First-principles data

Task: estimate the r²SCAN+rVV10 result for Cs3Rb2BaI6 (C2/m).
Answer: E_hull 61 meV per atom, cohesion energy 2.92 eV atom⁻¹, D(E_F) 0.39 per eV per atom, bare electronic specific heat coefficient γ 11.0 mJ/(mol K²), ρ 4.00 g cm⁻³ and DFT+SOC formation energy -1.662 eV atom⁻¹

Q: What does DFT-r2SCAN give for LaAuSn (P-6m2)?
A: The E_hull is 50 meV per atom, the cohesion energy is 4.44 eV atom⁻¹, the D(E_F) is 0.74 per eV per atom, the bare electronic specific heat coefficient γ is 5.25 mJ/(mol K²), the ρ is 9.40 g cm⁻³ and the DFT+SOC formation energy is -0.925 eV atom⁻¹.

Experiment gives NiAl (Pm-3m) a density of 5.9 g/cm³ (B2, approximate).
Task: estimate the DFT-r2SCAN result for CsCl-type NiAl.
Answer: E_hull 0.0 meV per atom, cohesion energy 4.80 eV atom⁻¹, D(E_F) 0.39 per eV per atom, bare electronic specific heat coefficient γ 1.86 mJ/(mol K²) and ρ 6.06 g cm⁻³

Q: What does DFT-r2SCAN give for ScPdAuSn (F-43m)?
A: The E_hull is 92 meV per atom, the cohesion energy is 4.42 eV atom⁻¹, the D(E_F) is 0.37 per eV per atom, the bare electronic specific heat coefficient γ is 3.52 mJ/(mol K²), the ρ is 10.52 g cm⁻³ and the DFT+SOC formation energy is -0.723 eV atom⁻¹.

Task: estimate the r²SCAN+rVV10 result for Dy2ErIn3Te6 (C2/m) (remark: 4f levels left out).
Answer: E_hull 21 meV per atom, D(E_F) 0.016 per eV per atom, bare electronic specific heat coefficient γ 0.5 mJ/(mol K²), ρ 6.74 g cm⁻³ and DFT+SOC formation energy -1.114 eV atom⁻¹

Q: What does DFT-r2SCAN give for Y10RuCd3 (P63/mmc)?
A: The E_hull is 0.0 meV per atom, the cohesion energy is 3.91 eV atom⁻¹, the D(E_F) is 0.70 per eV per atom, the bare electronic specific heat coefficient γ is 23.2 mJ/(mol K²) and the ρ is 5.55 g cm⁻³.

Q: What does DFT-r2SCAN give for Ru6SiP3 (P2_1/m)?
A: The E_hull is 105 meV per atom, the cohesion energy is 5.70 eV atom⁻¹, the D(E_F) is 0.63 per eV per atom, the bare electronic specific heat coefficient γ is 14.9 mJ/(mol K²) and the ρ is 8.78 g cm⁻³.

Task: estimate the DFT-r2SCAN result for Sc4MnGe8 (Pmm2).
Answer: E_hull 88 meV per atom, cohesion energy 4.37 eV atom⁻¹, D(E_F) 0.41 per eV per atom, bare electronic specific heat coefficient γ 12.7 mJ/(mol K²) and ρ 5.73 g cm⁻³